Calculated properties

- RuBa$_2$N$_2$ (space group I4/mmm): HSE06 theoretical E$_g$ 0.26 eV
- Ba4BiSbO (space group I4mm): r2SCAN+rVV10 cell volume per atom 36.6 Å^3/atom
- AgH4MoNSe4 (space group I-4), on the lattice of AgH4MoNS4: rVV10 softest optical mode frequency at q = 0 (negative if unstable) -180.4 1/cm
- GaTcFe$_2$ (space group I4/mmm): r2SCAN theoretical E$_g$ 0.00 eV
- HfMnF$_6$ (space group C2/m): r2SCAN+U+rVV10 ΔE$_{hull}$ 86 meV/atom, mass density 5.28 g/cm^3, formation energy E$_f$ calculated with spin–orbit coupling (SOC) -3.576 eV per atom [experiment: HfMnF6 (Fm-3m): density = 4.25 g/cm³ (X-ray density, X-ray powder diffraction)]
- Ac2Cu2O5 (space group C2/m), (100) surface, 12.7 Å film: HSE06 theoretical E$_g$ 0.00 eV
- Ga$_2$In$_2$PSb$_3$ (space group P3m1), -2.4% biaxial strain in the (0001) plane, other dimensions held: PBEsol theoretical E$_g$ 0.00 eV
- In$_3$Pd$_2$Ca$_3$Ge (space group P-62m): r2SCAN main component V$_{zz}$ of the EFG tensor at Ge 1.82 ×10²¹ V/m², EFG asymmetry parameter η at the Ge site 0.00, Ge quadrupolar coupling magnitude 8.64 MHz, position of the highest-frequency peak in the germanium NQR spectrum 1.44 MHz
- ZnRu$_3$ (space group P4/mmm): MACE-MPA-0 (machine-learned potential) polycrystalline shear modulus in the Voigt-Reuss-Hill approximation 107.0 GPa, Hill Young's modulus E$_H$ 278.4 GPa, C$_{11}$ 425.1 GPa, C$_{12}$ 117.2 GPa, C$_{13}$ 199.3 GPa, C$_{33}$ 249.5 GPa
- Bi$_2$GaLiK$_2$ (space group Ibam): r2SCAN+rVV10 main component V$_{zz}$ of the EFG tensor at K -0.88 ×10²¹ V/m², EFG asymmetry parameter η at the K site 0.32, K quadrupolar coupling magnitude 1.28 MHz, position of the highest-frequency peak in the potassium NQR spectrum 0.649 MHz, main component V$_{zz}$ of the EFG tensor at Li -0.06 ×10²¹ V/m², EFG asymmetry parameter η at the Li site 0.55
- In$_4$YLa (space group F-43m): r2SCAN 5d-projected electron count per La site in the occupied bands 2.3, barycentre of the filled part of the La 5d band referenced to the Fermi energy -1.75 eV, 4f-projected electron count per La site in the occupied bands 0.1, barycentre of the filled part of the La 4f band referenced to the Fermi energy -1.27 eV, 4d-projected electron count per Y site in the occupied bands 2.0, barycentre of the filled part of the Y 4d band referenced to the Fermi energy -1.48 eV
- NiPtCoFe (space group Pmmm): PET-OMat-S (machine-learned potential) polycrystalline shear modulus in the Voigt-Reuss-Hill approximation 96.27 GPa, Hill Young's modulus E$_H$ 244.8 GPa, Hill-averaged Poisson ratio 0.271, polycrystalline longitudinal sound velocity 4.985 km/s, shear sound speed (polycrystalline) 2.792 km/s, Debye characteristic temperature from elastic data 399.9 K
- C$_{17}$H$_{13}$NO$_4$Ti (space group P2$_1$): r2SCAN+rVV10 ΔE$_{hull}$ 254 meV/atom, cohesive energy (E$_{coh}$) 5.37 eV per atom, mass density 1.68 g/cm^3
- W$_4$Nb (space group C2/m): r2SCAN avg. Bader vol. (Nb) 13.8 Å^3, avg. Bader vol. (W) 16.8 Å^3
- Pb$_2$FrF$_5$ (space group I4/mmm): HSE06 theoretical E$_g$ 4.73 eV
- Ge$_2$Si$_3$C$_3$ (space group P3m1), +4.5% shear strain between [11-20] and [1-100]: GFN1-xTB (tight binding) softest optical mode frequency at q = 0 (negative if unstable) 56.96 1/cm